First-principles data

compound, symmetry, method, result
VLaON, P4/nmm, DFT (r2SCAN), La 5d PDOS per atom integrated over occupied states 1.4; mean energy of the filled lanthanum 5d states measured from the Fermi level -4.77 eV; La 4f PDOS per atom integrated over occupied states 0.2; mean energy of the filled lanthanum 4f states measured from the Fermi level -4.05 eV; V 3d PDOS per atom integrated over occupied states 3.6; mean energy of the filled vanadium 3d states measured from the Fermi level -2.60 eV
Sb₃AsSe₆, P2₁/m, r²SCAN+rVV10, Sb 5s PDOS per atom integrated over occupied states 1.9; Sb 5s-band center vs. VBM (occupied states) -8.71 eV; Sb 5p PDOS per atom integrated over occupied states 2.5; As 4s PDOS per atom integrated over occupied states 1.9; As 4s-band center vs. VBM (occupied states) -11.02 eV; As 4p PDOS per atom integrated over occupied states 2.8
Tb5O4(SeO3)2Cl3, C2/m, DFT (r2SCAN), Tb 5d PDOS per atom integrated over occupied states 1.2; Tb 5d-band center vs. VBM (occupied states) -2.45 eV; Se 4p PDOS per atom integrated over occupied states 2.1; Se 4p-band center vs. VBM (occupied states) -5.26 eV; Cl 3p PDOS per atom integrated over occupied states 5.5; Cl 3p-band center vs. VBM (occupied states) -1.32 eV
Hf2Pd9Bi, P4/mmm, DFT (r2SCAN), Bi 6p PDOS per atom integrated over occupied states 3.1; mean energy of the filled bismuth 6p states measured from the Fermi level -4.41 eV
Fe₄GeAs₃, Pm, DFT (r2SCAN), As 4s PDOS per atom integrated over occupied states 1.7; mean energy of the filled arsenic 4s states measured from the Fermi level -12.06 eV; As 4p PDOS per atom integrated over occupied states 3.7; mean energy of the filled arsenic 4p states measured from the Fermi level -4.54 eV
Na4Ra3Sb4, Immm, r²SCAN+rVV10, Sb 5s PDOS per atom integrated over occupied states 1.8; Sb 5s-band center vs. VBM (occupied states) -8.23 eV; Sb 5p PDOS per atom integrated over occupied states 4.6; Sb 5p-band center vs. VBM (occupied states) -1.40 eV
Tc₂AgCsO₈, C2/m, DFT (r2SCAN), Cs 5p PDOS per atom integrated over occupied states 6.0; Cs 5p-band center vs. VBM (occupied states) -6.31 eV; Ag 4d PDOS per atom integrated over occupied states 9.8; Ag 4d-band center vs. VBM (occupied states) -1.26 eV; Tc 4d PDOS per atom integrated over occupied states 4.2; Tc 4d-band center vs. VBM (occupied states) -5.38 eV
Sn3Se3S, P21/m, r²SCAN+rVV10, Sn 5s PDOS per atom integrated over occupied states 1.6; mean energy of the filled tin 5s states measured from the Fermi level -6.63 eV; Sn 5p PDOS per atom integrated over occupied states 1.9; Se 4p PDOS per atom integrated over occupied states 4.5; mean energy of the filled selenium 4p states measured from the Fermi level -3.01 eV; S 3p PDOS per atom integrated over occupied states 4.6
ZnCd₂PbF₈, P2/m, DFT (r2SCAN), Pb 6s PDOS per atom integrated over occupied states 1.9; Pb 6s-band center vs. VBM (occupied states) -4.39 eV; Pb 6p PDOS per atom integrated over occupied states 0.6; Pb 6p-band center vs. VBM (occupied states) -3.48 eV; Cd 4d PDOS per atom integrated over occupied states 10; Cd 4d-band center vs. VBM (occupied states) -5.92 eV
In2Sn2Bi, P-3m1, r²SCAN+rVV10, Sn 5p PDOS per atom integrated over occupied states 2.2; mean energy of the filled tin 5p states measured from the Fermi level -3.33 eV; Bi 6s PDOS per atom integrated over occupied states 1.9; mean energy of the filled bismuth 6s states measured from the Fermi level -10.81 eV; Bi 6p PDOS per atom integrated over occupied states 3.0; mean energy of the filled bismuth 6p states measured from the Fermi level -3.06 eV
Mn₂GeO₄, Imma, r²SCAN+U, O 2p PDOS per atom integrated over occupied states 5.2; O 2p-band center vs. VBM (occupied states) -4.66 eV
MoBaF₅, P2₁2₁2₁, r²SCAN+U, Ba 5p PDOS per atom integrated over occupied states 6.0; Ba 5p-band center vs. VBM (occupied states) -11.51 eV; Mo 4d PDOS per atom integrated over occupied states 3.9; Mo 4d-band center vs. VBM (occupied states) -2.67 eV; F 2p PDOS per atom integrated over occupied states 5.7; F 2p-band center vs. VBM (occupied states) -4.40 eV
Sn₃Ga₂La₃, Cmcm, DFT (r2SCAN), Ga 4p PDOS per atom integrated over occupied states 1.9; mean energy of the filled gallium 4p states measured from the Fermi level -2.30 eV; Sn 5s PDOS per atom integrated over occupied states 1.3; mean energy of the filled tin 5s states measured from the Fermi level -7.22 eV; Sn 5p PDOS per atom integrated over occupied states 2.6; mean energy of the filled tin 5p states measured from the Fermi level -2.39 eV
NiTi2Te4, C2/m, DFT (r2SCAN), Ni 3d PDOS per atom integrated over occupied states 8.9; mean energy of the filled nickel 3d states measured from the Fermi level -2.06 eV; Ti 3d PDOS per atom integrated over occupied states 2.9; mean energy of the filled titanium 3d states measured from the Fermi level -2.24 eV; Te 5s PDOS per atom integrated over occupied states 1.8; mean energy of the filled tellurium 5s states measured from the Fermi level -11.84 eV
Cu₂Pt₇La₃, R3̄m, DFT (r2SCAN), La 5d PDOS per atom integrated over occupied states 2.1; mean energy of the filled lanthanum 5d states measured from the Fermi level -3.31 eV; La 4f PDOS per atom integrated over occupied states 0.2; mean energy of the filled lanthanum 4f states measured from the Fermi level -2.51 eV; Pt 5d PDOS per atom integrated over occupied states 9.0; mean energy of the filled platinum 5d states measured from the Fermi level -3.46 eV
Ti₂TeSe₃, Pm, r²SCAN+rVV10, Se 4p PDOS per atom integrated over occupied states 4.5; mean energy of the filled selenium 4p states measured from the Fermi level -3.21 eV